Crystal & Symmetry & Method & Lowest plasmon [eV] & Width of clear window above plasmon [eV] & Sunlight absorbed by an opaque piece [%] & Daylight through a 10 nm film [%] & Mean interband ε2 from 800 to 2500 nm \\
\hline
Ca6Ga2N & Fm-3m & r2SCAN & 1.09 & 0.00 & 56 & 36 & 4.2 \\